Au4PdU (F-43m, cubic) | mBEEF | unit cell volume (Z = 4) 438.8 Å³
Zn(OH)2·H2O (R3, rhombohedral) | DFT (r2SCAN) | unit cell volume (hexagonal axes, 72 atoms) 715.7 Å³ | volume per atom 9.940 Å³
PdSc2 (Fd-3m, cubic) | DFT (r2SCAN) | unit cell volume 1929 Å³ | number of atoms in the cell 96
PdPt4Fe5 (P4/mmm, tetragonal) | PET-OMat-S (machine-learned potential) | unit cell volume 130.4 Å³ | number of formula units Z 1
CdZn2O3 (Imm2) | SevenNet-l3i5 (machine-learned potential) | unit cell volume 165.4 Å³ | number of atoms in the cell 12
Al2Ga3InAs6 (P3m1, trigonal) | OFR2 | unit cell volume 281.4 Å³ | number of atoms in the cell 12 | volume per atom 23.45 Å³
In2Sb2Te3Se2 (R-3m) | r²SCAN+rVV10 | unit cell volume (hexagonal axes, Z = 3) 851.6 Å³
Ba2ScHfO6 (Fm-3m) | DFT (r2SCAN) | unit cell volume (Z = 4) 583.8 Å³
HgCuO2 (P3m1, trigonal) | SevenNet-l3i5 (machine-learned potential) (remark: doubtful: it relaxed to a cell whose proportions differ from the given one's by over 8%) | unit cell volume (4 atoms) 58.54 Å³
AlCuRu2 (Fm-3m, cubic) | DFT (PBEsol) | unit cell volume 205.6 Å³ | number of formula units Z 4
YAgAl (P-6m2) | PET-OMat-S (machine-learned potential) | unit cell volume 131.5 Å³ | number of formula units Z 2
V4ScZr3Ge4 (I4mm, tetragonal) | DFT (r2SCAN) | unit cell volume 404.7 Å³ | number of formula units Z 2
nitronium hexafluorobromate ((NO2)BrF6) (P1, triclinic) | r²SCAN+D4 | unit cell volume (Z = 1) 140.4 Å³ | volume per atom 14.04 Å³
ZnNiY2C (P4/mmm, tetragonal) | DFT (PBEsol) | unit cell volume (Z = 1) 88.05 Å³
AlKCs2As2 (Ibam, orthorhombic) | r²SCAN+rVV10 | unit cell volume (Z = 4) 806.6 Å³ | volume per atom 33.61 Å³
Zn2BeTe3 (P3m1, trigonal) | hybrid DFT (HSE06) | unit cell volume (6 atoms) 160.6 Å³